Calculated properties

LiFeMoO₄Cl in P2₁/m was studied in r2SCAN+U, where its EFG tensor eigenvalue V_zz for Mo equals -1.57 ×10²¹ V/m², its Mo quadrupolar asymmetry parameter η_Q equals 0.18, its Mo quadrupolar coupling constant C_Q (absolute value) equals 0.836 MHz, its position of the highest-frequency peak in the molybdenum NQR spectrum equals 0.249 MHz, its EFG tensor eigenvalue V_zz for Cl equals 8.50 ×10²¹ V/m² and its Cl quadrupolar asymmetry parameter η_Q equals 0.23.
KHgSbSe₃ in P2₁/m was studied in r2SCAN+rVV10, where its EFG tensor eigenvalue V_zz for K equals 0.46 ×10²¹ V/m², its K quadrupolar asymmetry parameter η_Q equals 0.02, its K quadrupolar coupling constant C_Q (absolute value) equals 0.670 MHz, its position of the highest-frequency peak in the potassium NQR spectrum equals 0.335 MHz, its EFG tensor eigenvalue V_zz for Sb equals -16.8 ×10²¹ V/m² and its Sb quadrupolar asymmetry parameter η_Q equals 0.01.
Ag₂ZnSnCl₆ in R3 was studied in DFT (r2SCAN), where its EFG tensor eigenvalue V_zz for Zn equals 0.35 ×10²¹ V/m², its Zn quadrupolar asymmetry parameter η_Q equals 0.00, its Zn quadrupolar coupling constant C_Q (absolute value) equals 1.03 MHz, its position of the highest-frequency peak in the zinc NQR spectrum equals 0.309 MHz, its EFG tensor eigenvalue V_zz for Sn equals 0.68 ×10²¹ V/m² and its Sn quadrupolar asymmetry parameter η_Q equals 0.00.
Within DFT (r2SCAN), YAu₄GaAl₂ in R3̄m is found to have an EFG tensor eigenvalue V_zz for Y of 1.48 ×10²¹ V/m², an Y quadrupolar asymmetry parameter η_Q of 0.00, an EFG tensor eigenvalue V_zz for Ga of 1.49 ×10²¹ V/m², a Ga quadrupolar asymmetry parameter η_Q of 0.00, a Ga quadrupolar coupling constant C_Q (absolute value) of 6.15 MHz and a position of the highest-frequency peak in the gallium NQR spectrum of 3.07 MHz.
Within r2SCAN+rVV10, CsLiUTe₃ in Cmcm is found to have an EFG tensor eigenvalue V_zz for Cs of 3.85 ×10²¹ V/m², a Cs quadrupolar asymmetry parameter η_Q of 0.00, a Cs quadrupolar coupling constant C_Q (absolute value) of 0.320 MHz, a position of the highest-frequency peak in the cesium NQR spectrum of 0.068 MHz, an EFG tensor eigenvalue V_zz for Li of -0.041 ×10²¹ V/m² and a Li quadrupolar asymmetry parameter η_Q of 0.87.
Within r2SCAN+rVV10, CrZrTe₄ in P2/m is found to have an EFG tensor eigenvalue V_zz for Cr of 1.90 ×10²¹ V/m², a Cr quadrupolar asymmetry parameter η_Q of 0.50, a Cr quadrupolar coupling constant C_Q (absolute value) of 6.90 MHz, a position of the highest-frequency peak in the chromium NQR spectrum of 3.59 MHz, an EFG tensor eigenvalue V_zz for Zr of -3.71 ×10²¹ V/m² and a Zr quadrupolar asymmetry parameter η_Q of 0.36.
Within DFT (r2SCAN), YCu2Ge in Cmcm is found to have an EFG tensor eigenvalue V_zz for Ge of 7.34 ×10²¹ V/m², a Ge quadrupolar asymmetry parameter η_Q of 0.43, a Ge quadrupolar coupling constant C_Q (absolute value) of 34.8 MHz and a position of the highest-frequency peak in the germanium NQR spectrum of 5.71 MHz.
Within DFT (r2SCAN), ZnNi(CN)4 in P42/mcm is found to have an EFG tensor eigenvalue V_zz for Zn of -0.79 ×10²¹ V/m², a Zn quadrupolar asymmetry parameter η_Q of 0.00, a Zn quadrupolar coupling constant C_Q (absolute value) of 2.34 MHz, a position of the highest-frequency peak in the zinc NQR spectrum of 0.703 MHz, an EFG tensor eigenvalue V_zz for Ni of -5.08 ×10²¹ V/m² and a Ni quadrupolar asymmetry parameter η_Q of 0.01.